Calculated properties

C9H10O4 (P-1)
functional: r2SCAN+rVV10
stiffness coefficient c11: 40.2 GPa
stiffness coefficient c12: 11.0 GPa
stiffness coefficient c13: 14.2 GPa
stiffness coefficient c22: 22.2 GPa
stiffness coefficient c23: 10.5 GPa
stiffness coefficient c33: 20.9 GPa